PBE run on GaP finished: hole mass (harmonic mean over directions) = 0.214 m_e [observed: hole mass = 0.6 m_e (single value)]
PBEsol run on MgHgS2 in #115, uniaxial [001] strain of -3%, laterally clamped finished: hole mass (harmonic mean over directions) = 0.345 m_e, energy relative to the unstrained cell = 4.428 meV/atom, uniaxial stress, positive in tension = -1.990 GPa